DFT results

- C10H8N2O2S (space group P-1): r2SCAN+rVV10 shifted to the HSE06 gap refractive index at 589 nm (at 45° from a) 1.62, refractive index at 589 nm (at 36° from c) 1.92, refractive index at 589 nm (at 46° from a) 2.22
- TlCuPuSe3 (space group Cmcm): r2SCAN+rVV10 nearest neighbours (Cu–Se) 2.41 Å, nearest neighbours (Pu–Se) 2.81 Å, nearest neighbours (Tl–Se) 3.31 Å